At the HSE level, rock-salt NbC (space group Fm-3m) (+2.25% [111] uniaxial strain) (remark: without LO-TO splitting) shows a maximum zone-center phonon frequency (no LO-TO splitting) of 534 cm^-1. When unstrained NbC (Fm-3m) is measured, the zone-centre TO phonon is 17 THz, or 567 cm⁻¹ (zone-centre optical mode, TO and LO not distinguished). According to HSE, Co on In's site in ZnInGaO4 (space group R3m) (remark: further charges may be stable) has a trap level Et − Ev (+/0) of 0.68 eV, a trap depth Ec − Et (+/0) of 2.35 eV, a trap level Et − Ev (0/-) of 1.81 eV and a trap depth Ec − Et (0/-) of 1.22 eV. According to r²SCAN, Nb2Pt (space group I4/mcm) has a V/N of 17.7 Å³ per atom. At the r2SCAN+rVV10 shifted to the HSE06 gap level, KCaBiCl6 (space group P-31c) shows a long-wavelength refractive index of 1.79, an electronic contribution to the dielectric constant of 3.21, an index of refraction n for 589 nm light of 1.84, a birefringence Δn at long wavelengths of 0.030, a birefringence at 589 nm of 0.033 and an Abbe number of 24. At the r²SCAN level, Y2Pd4InGa3 (space group P-4m2) shows a wavelength of the reflectance dip of 460 nm and a reflectance R(λ_dip) of 39 %. At the r²SCAN level, Y2Cu5Ga5 (space group Pmmm) shows an Y 4d PDOS at EF (states/eV/Y atom) of 0.94, a Cu 3d PDOS at EF (states/eV/Cu atom) of 0.11, a Ga 4s PDOS at EF (states/eV/Ga atom) of 0.051 and a Ga 4p PDOS at EF (states/eV/Ga atom) of 0.29. According to r2SCAN with HSE06 band edges, O vacancy in beta-B2O3 (space group Cmc21) (site 4a at 0 0.25 0.93) (remark: further charges may be stable) has an emission FWHM at 300 K for hole capture in charge state -1 of 1.16 eV. At the r2SCAN+rVV10 level, BiMnSe2Br (space group Pnma) (calculated at 300 K) shows a percentage ratio of third-order to harmonic forces under classical thermal sampling of 19, a 4ph percentage of the scattering rate of heat-carrying modes of 8 and a wave-like tunneling share of κL in percent of 19. According to r²SCAN, GdNiAl (space group P-62m) has an E_f of -0.55 eV/atom. According to DFT-LDA, a (110) film of Cs2TlMnCl6 (about 8 Å thick (on the ordered crystal's own axes), with F for the outermost Cl) has a calculated band gap of 1.18 eV. According to r2SCAN+SOC, C13H9Cl2NO3S (space group P-1) has an Eg (r2SCAN+SOC) of 3.70 eV. According to r²SCAN, La2TaPt3Si4 (space group P-4m2) has a density of states at the Fermi level of 0.36 per eV per atom. According to r2SCAN+rVV10, Sc4OsCl4 (space group C2/c) has a V/N of 21.6 Å³ per atom. At the r2SCAN+rVV10 level, 2H-GdI2 shows an E_f of -1.53 eV/atom. At the revTPSS level, Hf3Ga2B4 (space group P-3m1) shows an E_f of -0.81 eV/atom. According to r²SCAN, Al5P2AsBi2 (space group C2) has a lowest q = 0 optical phonon frequency ν_opt (minus sign if imaginary) of 74.27 cm^-1, a direction-averaged optical dielectric constant of 10.20 and a zero-frequency electronic refractive index (directional average) of 3.194. According to r2SCAN+rVV10, Sn–Ge–Te glass (8 at.% Sn, 28 at.% Ge and 64 at.% Te) (remark: a learned potential made the glass; its conductivities tend to be high) has a κ_min (Cahill-Pohl, 300 K) of 0.26 W m-1 K-1, a Cahill-Pohl lower limit to the thermal conductivity at high T of 0.27 W m-1 K-1, a vL of 2.38 km s⁻¹ and a transverse sound speed cT of 1.28 km s⁻¹. At the r²SCAN level, a (110)-oriented Rb3MnH5 surface (space group I4/mcm) (Rb-terminated, with 2 H beneath, from the bulk band edges) shows a VBM depth below vacuum of 3.44 eV. According to HSE06+SOC, electrons in Mg2GeO4 (space group Fd-3m) has an absolute Seebeck coefficient S(T = 600 K) at doping level N = 1e+18 cm⁻³ of -447 μV/K, an absolute Seebeck coefficient S(T = 600 K) at doping level N = 1e+19 cm⁻³ of -254 μV/K and an absolute Seebeck coefficient S(T = 600 K) at doping level N = 1e+20 cm⁻³ of -94 μV/K. According to r2SCAN+rVV10, a self-trapped hole in C10H12La2O16 (space group P21/c) has a polaron stabilization energy of 1.24 eV, an energy level above the valence band maximum of 3.13 eV and a lattice distortion energy of 1.89 eV. At the r²SCAN level, the (11-20) surface of BaGeOsO6 (space group P312) (5.2 Å film) shows an E_surf of 0.35 J m⁻². At the r2SCAN+rVV10 level, OsI2Cl8 (space group C2/m) shows an absolute value of the spin moment μS at the Os site (SOC included) of 1.44 μ_B. According to r²SCAN, a (10-11)-oriented ZrTi3Sb4 surface (space group R3) (TiSb-terminated, with Sb beneath) has a workfunction of 4.22 eV. At the AMSET without the carriers' screening of phonons (r2SCAN's bands fitted to HSE06's, with spin-orbit coupling) level, MgZn2N2 (space group P-3m1) shows an n-type carrier mobility at 600 K computed with AMSET of 123 cm²/(V s), an n-type PF_max at 600 K calculated with AMSET of 2.8 μW/(cm K²), a thermoelectric power from AMSET for 10¹⁹ electrons/cm³ at 600 K of -142 μV/K, a peak dimensionless figure of merit for electron carriers at 600 K with an assumed phonon thermal conductivity κph of 0.14, an electron drift mobility along the second-best axis at T = 600 K from AMSET of 113 cm²/(V s) and a polar optical phonon scattering rate of electrons in the pure crystal at 600 K of 85.4 per ps. At the rMS-RPBEl level, the point defect In_Au in Hf4IrAu (space group P4/mmm) (with 11.1% indium) shows a DOS near EF (about ±0.4 eV) of 0.570 states/eV per atom. At the r2SCAN+rVV10 with HSE06 band edges level, the point defect Ga_Ge in δ-GeS2 (in the growth limit that most favours this defect) (remark: further charges may be stable) shows a defect formation energy of the +3 charge state for EF at the valence band edge of 1.48 eV, a defect formation energy of the +1 charge state for EF at the valence band edge of 1.15 eV, a defect formation energy of the 0 charge state for EF at the valence band edge of 1.09 eV and a defect formation energy of the -1 charge state for EF at the valence band edge of 2.06 eV. According to r²SCAN, Ba2TaN3 (space group C2/c) has a stiffness matrix element C46 of -0.8 GPa. According to HSE, CaAl2B28 (space group P1) has a calculated band gap of 1.39 eV. At the PBE0 level, the (O_N + H_i) complex in wurtzite AlN shows a complex binding energy for O_N⁺ + H_i⁺ → (O_N–H_i)²⁺ (positive = bound) of -0.60 eV and a complex binding energy for O_N⁺ + H_i⁻ → (O_N–H_i)⁰ (positive = bound) of 0.99 eV. At the HSE level, TaAg (space group P4/mmm) shows an E_f of 0.45 eV/atom. According to r²SCAN, Pt3Sb2 (space group Ibam) (remark: metallic, and in good metals electrons carry most of the heat) has a Pugh's ductility index (B/G) of 5.88, a vl of 3.59 km s⁻¹, a speed of sound (transverse waves) of 1.34 km s⁻¹, a mean sound speed of 1.52 km s⁻¹, a Debye temp. of 168 K and a minimum lattice thermal conductivity κ_min of 0.48 W m-1 K-1. According to r2SCAN+rVV10, LaAuSb (space group P3m1) has an occupation n_5s per Sb atom of 1.6, an occupied Sb 5s band centre relative to EF of -10.02 eV, an occupation n_5p per Sb atom of 3.7 and an occupied Sb 5p band centre relative to EF of -3.25 eV.